First-principles data

Compound; Symmetry; Method; Result
monoclinic InMo6Te6; C2/m, #12; r2SCAN+rVV10; "average atomic basin volume of indium from Bader analysis 28.0 Å³; average atomic basin volume of molybdenum from Bader analysis 15.3 Å³; average atomic basin volume of tellurium from Bader analysis 37.7 Å³"
RbMnSbTe3; P21/m; r2SCAN+rVV10; "Vzz at the Rb nucleus -1.50 ×10²¹ V/m²; EFG asymmetry parameter η at the Rb site 0.32; magnitude of e²qQ/h at the Rb site 4.85 MHz; highest zero-field quadrupole resonance frequency of the Rb nuclei 2.47 MHz; Vzz at the Mn nucleus -0.99 ×10²¹ V/m²; EFG asymmetry parameter η at the Mn site 0.08"